DFT results

| formula | symmetry | functional | result |
|---|---|---|---|
| hexagonal intermetallic TiPdAl | P-62m, No. 189 | r²SCAN | conventional cell volume (Z = 3) 140.3 Å³ |
| CdZn3S2Te2 | R3m | rev-vdW-DF2 | cell volume V (hexagonal axes) 613.2 Å³; number of atoms in the cell 24; volume per atom 25.55 Å³ |
| orthorhombic LuTaO4 (lutetium tantalum oxide) | Pnna, No. 52 | r2SCANh | unit-cell volume (Z = 4) 281.8 Å³ |
| rhombohedral CsRb3O2 (cesium rubidium oxide) | R-3m, No. 166 | HSE | cell volume (hexagonal axes) 1139 Å³; number of formula units Z 6; volume per atom 31.64 Å³ |
| hexagonal Al2C5SiZr3 | P63mc, No. 186 | r2SCAN+rVV10 | volume of the conventional unit cell (Z = 2) 265.1 Å³ |
| rhombohedral GaTe (gallium telluride) | R3m, No. 160 | HSE06+D3 | volume of the conventional unit cell (hexagonal axes, Z = 6) 344.0 Å³; volume per atom 28.67 Å³ |
| rhombohedral ordered SrS0.5Se0.5 | R3m, No. 160 | r²SCAN | unit-cell volume (hexagonal axes, 12 atoms) 353.4 Å³ |
| tetragonal intermetallic WCuNi2 | I-4m2, No. 119 | GGA-PBEsol | unit-cell volume 94.65 Å³; number of atoms in the cell 8 |
| Cs2HOCl | P21/m | GGA-PBEsol | unit cell volume (Z = 2) 273.7 Å³ |
| monoclinic B5C2 | P21/c, No. 14 | r²SCAN | cell volume 191.8 Å³; number of formula units Z 4; volume per atom 6.850 Å³ |
| cubic Ir3ZnN (iridium zinc nitride) | Pm-3m, No. 221 | GGA-PBE | cell volume 67.87 Å³; number of atoms in the cell 5 |
| orthorhombic GaInSe3 (gallium indium selenide) | Cmc21, No. 36 | r2SCAN+D3(BJ) | unit cell volume (20 atoms) 512.5 Å³; volume per atom 25.63 Å³ |
| monoclinic Ge3Pd2Pt2Si | Pm, No. 6 | MACE-MPA-0 (machine-learned potential) | unit cell volume 129.6 Å³; number of formula units Z 1; volume per atom 16.21 Å³ |
| monoclinic La2PSe | C2/c, No. 15 | r²SCAN | cell volume V (Z = 8) 901.5 Å³ |
| InN | F-43m | rSCAN | unit cell volume 124.2 Å³; number of atoms in the cell 8 |
| orthorhombic ordered CaMgSi0.5Ge0.5 | Pmn21, No. 31 | r²SCAN | unit cell volume 275.2 Å³; number of atoms in the cell 12; volume per atom 22.93 Å³ |